Simulation summary

Formula; Space group; Functional; Result
BiNi6Sb; Cmmm; PET-OMat-S (machine-learned potential); unit cell volume (16 atoms) 214.8 Å³
Os2ReVTi8B12; P2/m; DFT-PBEsol; cell volume V (24 atoms) 235.4 Å³
SrOs2O6; P-31m; DFT-PBEsol; volume of the conventional unit cell (Z = 1) 123.7 Å³
PbSiGe2; P-4m2; PET-MAD-S 1.6 (machine-learned potential); unit cell volume (4 atoms) 105.1 Å³